DFT results

compound, space group, functional, in-plane hole effective mass anisotropy (max/min), "in-plane m*_h,min [m_0]"
ZrGeTe3Se, P2_1/m, r²SCAN, 22.4, 0.23